Calculated properties

BiAlBr₆ (P1̄, No. 2) | r2SCAN+rVV10 | phonon entropy at 50 K: 84.0 J/(mol K) | phonon entropy at 100 K: 174.4 J/(mol K) | phonon entropy at 200 K: 290.4 J/(mol K) | phonon entropy at 298 K: 364.0 J/(mol K) | phonon entropy at 600 K: 500.0 J/(mol K) | phonon entropy at 1000 K: 600.8 J/(mol K)
Mg2Sc2Ni (Fmmm) | PBEsol+DMFT | Sommerfeld parameter γ: 7.405 mJ/(mol K²)
Hf₂NbGa₂ (P4/mbm, No. 127) | PBEsol+DMFT | Sommerfeld parameter γ: 10.975 mJ/(mol K²)
RhPS₄ (P1̄, No. 2) | r2SCAN+rVV10 | isochoric heat capacity CV at T = 50 K: 24.6 J/(mol K) | isochoric heat capacity CV at T = 100 K: 62.4 J/(mol K) | isochoric heat capacity CV at T = 200 K: 107.4 J/(mol K) | isochoric heat capacity CV at T = 298 K: 126.0 J/(mol K) | isochoric heat capacity CV at T = 600 K: 142.8 J/(mol K) | isochoric heat capacity CV at T = 1000 K: 147.0 J/(mol K)